* NbPtPd₄ (space group No. 10): MACE-MPA-0 (machine-learned potential) volume of the conventional unit cell (Z = 1) 94.41 Å³
* Sc4Nb5C4N5 (space group P-3m1): r²SCAN unit cell volume 201.8 Å³, number of formula units Z 1, volume per atom 11.21 Å³
* Mg₄Cd₃Se₅Te₂ (space group No. 160): r²SCAN cell volume (hexagonal axes, 42 atoms) 971.8 Å³, volume per atom 23.14 Å³
* Ni₂ZrSb (space group No. 51): r²SCAN unit cell volume (8 atoms) 130.8 Å³, volume per atom 16.35 Å³
* MnNi₅ (space group No. 10): HSE cell volume V 69.20 Å³, number of atoms in the cell 6
* LaTcN₂ (space group No. 123): GGA-PBE volume of the conventional unit cell 56.48 Å³, number of atoms in the cell 4
* Co3Ge4 (space group C2/m): r²SCAN unit cell volume (Z = 2) 196.4 Å³
* MgHf₂Ir₂ (space group No. 127): r²SCAN cell volume (Z = 2) 186.4 Å³, volume per atom 18.64 Å³
* Sr₂Sc₂O₅ (space group No. 63): PBE0 unit cell volume 493.6 Å³, number of formula units Z 4
* Ti₂N₂IBr (space group No. 13): r2SCAN+rVV10 volume of the conventional unit cell (12 atoms) 238.1 Å³
* Gd₃Y₂Pt₂Sb (space group No. 121): GGA-PBE cell volume (32 atoms) 841.9 Å³
* RhMn (space group R-3m): PET-OMat-S (machine-learned potential) (remark: not the ground state) cell volume (hexagonal axes, Z = 6) 160.0 Å³, volume per atom 13.34 Å³
* Sc₂TeS₂ (space group No. 71): r2SCAN+rVV10 unit cell volume (10 atoms) 248.8 Å³
* In₂BiSb (space group No. 11): GGA-PBEsol unit-cell volume 226.8 Å³, number of formula units Z 2
* HfTi₂O₆ (space group No. 60): HSE unit cell volume 390.6 Å³, number of formula units Z 4
* LaPO4 (space group I41/a): r²SCAN cell volume V (24 atoms) 296.9 Å³, volume per atom 12.37 Å³